Computed values

Formula & Space group & Theory & Maximum on-site magnetic moment [μB] & Saturation magnetization [T] & Energy by which FM order is favored over the best competing order [meV per magnetic atom] \\
\hline
Ba₂CrOsO₆ & P3̄m1 & r2SCAN+U & 2.18 & 0.00 & -195 \\
K3CuCoO4 & P-1 & r2SCAN & 2.88 & 0.00 & -18 \\